Calculated properties

Within DFT-PBEsol, intermetallic Ti2Mn3Al (Cmmm, orthorhombic) is found to have a volume of 12.8 Å³/atom.
Within DFT-r2SCAN, LiBaScAs2 (lithium barium scandium arsenide) (I-4m2, tetragonal) is found to have a volume of 25.4 Å³/atom.
In2SeCl4 (I4/mmm) was studied in SCAN+rVV10, where its volume equals 30.0 Å³/atom.
Within r2SCAN+SOC, Al3As2InSb2 (R3m, rhombohedral) (+3% equibiaxial strain in (0001)) is found to have a volume of 28.7 Å³/atom.